1. CrB (chromium monoboride) (space group Pnma): r2SCAN + SOC orbital moment per Cr atom for M ∥ [−0.55 1 0] -0.011 μB, orbital magnetic moment of chromium with spins along c -0.007 μB
2. SrCoZnP (space group P4/nmm): r2SCAN + SOC orbital magnetic moment of cobalt with spins along c 0.004 μB, m_orb(Co) for M ∥ a 0.004 μB
3. SrCoAgGe (space group P4/nmm): r2SCAN + SOC Co orbital magnetic moment (spin quantization axis along [1 −1 0]) 0.073 μB, orbital magnetic moment of cobalt with spins along c 0.057 μB
4. W2CoRh (space group P4/mmm): r2SCAN + SOC orbital magnetic moment of cobalt with spins along c 0.093 μB
5. HfCoSn (space group F-43m): r2SCAN + SOC orbital magnetic moment of cobalt with spins along c 0.070 μB, m_orb(Co) for M ∥ a 0.072 μB
6. D03 Fe3Co (space group Fm-3m): r2SCAN + SOC m_orb(Co) for M ∥ a 0.069 μB
7. TaFeRuGe (space group F-43m): r2SCAN + SOC orbital magnetic moment of iron with spins along c 0.050 μB, m_orb(Fe) for M ∥ a 0.047 μB
8. Sc3Co (space group Cmcm): r2SCAN + SOC orbital magnetic moment of cobalt with spins along c 0.040 μB
9. Li2CrVO4 (space group C2/m): r2SCAN + SOC μ_orb of Cr (spins ∥ b) -0.023 μB, μ_orb of V (spins ∥ b) -0.037 μB
10. MnRhPdZn (space group F-43m): r2SCAN + SOC Rh orbital magnetic moment (spin quantization axis along [1 −1 1]) -0.019 μB, Pd orbital magnetic moment (spin quantization axis along [1 −1 1]) 0.001 μB, Rh orbital magnetic moment (spin quantization axis along [110]) -0.004 μB, Pd orbital magnetic moment (spin quantization axis along [110]) 0.004 μB
11. Mn2WO5 (space group C2/c): r2SCAN + SOC μ_orb of W (spins ∥ b) -0.001 μB
12. CoNi15Al4 (space group P4/mmm): r2SCAN + SOC orbital magnetic moment of cobalt with spins along c 0.073 μB, m_orb(Co) for M ∥ a 0.078 μB
13. Rb2MnI2Cl4 (space group I4/mmm): r2SCAN + SOC orbital magnetic moment of manganese with spins along c -0.011 μB
14. Ta3VMoSe10 (space group R3m): r2SCAN + SOC orbital magnetic moment of vanadium with spins along c -0.010 μB
15. Sc4CoPd3 (space group P4/mmm): r2SCAN + SOC orbital magnetic moment of cobalt with spins along c 0.045 μB, m_orb(Co) for M ∥ a 0.049 μB
16. CaNi5 (space group Imma): r2SCAN + SOC m_orb(Ca) for M ∥ a -0.002 μB, orbital magnetic moment of calcium with spins along c -0.001 μB